Calculated properties

orthorhombic Sn3Ca5Sr2N2 in Cmmm; r2SCAN meta-GGA; minimum Ca–N interatomic distance: 2.25 Å; minimum Sr–N interatomic distance: 2.60 Å; nearest-neighbour Sn–Sn distance: 3.11 Å; minimum Sr–Sn interatomic distance: 3.40 Å
Na3Li2I3Br2 in I4/mmm; r2SCAN+rVV10; minimum Li–Br interatomic distance: 2.52 Å; minimum Na–Br interatomic distance: 2.98 Å; minimum Na–I interatomic distance: 3.10 Å
trigonal ZnIr2Ti3 in P-3m1; r2SCAN meta-GGA; minimum Ti–Ir interatomic distance: 2.59 Å; minimum Ti–Zn interatomic distance: 2.71 Å
tetragonal MoSc8 in I4/mmm; r2SCAN meta-GGA; nearest-neighbour Sc–Sc distance: 2.95 Å; minimum Sc–Mo interatomic distance: 3.00 Å
tetragonal Cu2GdKF8 in I422; r2SCAN meta-GGA; minimum Cu–F interatomic distance: 1.89 Å; minimum Gd–F interatomic distance: 2.32 Å; minimum K–F interatomic distance: 2.62 Å
ScPt in Cmcm; r2SCAN meta-GGA; minimum Sc–Pt interatomic distance: 2.69 Å
rhombohedral PbCaNa2Br6 in R3; r2SCAN+rVV10; minimum Ca–Br interatomic distance: 2.87 Å; minimum Na–Br interatomic distance: 2.88 Å; minimum Pb–Br interatomic distance: 2.99 Å
tetragonal ZnY5Te4 in I4/m; r2SCAN+rVV10; minimum Y–Zn interatomic distance: 2.83 Å; minimum Y–Te interatomic distance: 3.06 Å
PbFCl-type CaIF; r2SCAN+rVV10; minimum Ca–F interatomic distance: 2.35 Å; minimum Ca–I interatomic distance: 3.26 Å
Sr3CaSe4 in Cmmm; r2SCAN+rVV10; minimum Ca–Se interatomic distance: 3.03 Å; minimum Sr–Se interatomic distance: 3.08 Å
Y4RhS3 in Cmmm; r2SCAN meta-GGA; minimum Y–Rh interatomic distance: 2.74 Å; minimum Y–S interatomic distance: 2.80 Å
triclinic PaAuI6 in P-1; r2SCAN+rVV10; minimum Au–I interatomic distance: 2.59 Å; minimum Pa–I interatomic distance: 2.91 Å
ThVO4F in C2/m; r2SCAN meta-GGA; minimum V–O interatomic distance: 1.68 Å; minimum Th–O interatomic distance: 2.32 Å; minimum Th–F interatomic distance: 2.35 Å
tetragonal Ru4TiHf5 in P4/mmm; r2SCAN meta-GGA; minimum Hf–Ru interatomic distance: 2.80 Å; minimum Hf–Ti interatomic distance: 2.95 Å
RbCuPdS5 in P21/m; r2SCAN meta-GGA; nearest-neighbour S–S distance: 2.04 Å; minimum Cu–S interatomic distance: 2.24 Å; minimum Pd–S interatomic distance: 2.37 Å; minimum Rb–S interatomic distance: 3.40 Å
orthorhombic Sc2CaSe3 in Immm; r2SCAN meta-GGA; minimum Sc–Se interatomic distance: 2.74 Å; minimum Ca–Se interatomic distance: 2.81 Å